DFT results

With SevenNet-l3i5 (machine-learned potential), we obtain for Ba3Pd2PtMn3Ga3 [Cm] a unit cell volume (Z = 2) of 606.4 Å³.